Calculated properties

DFT (LDA) predicts that ordered Mg$_{0.5}$Cd$_{0.5}$O in No. 122 has a theoretical band gap of 1.2 eV.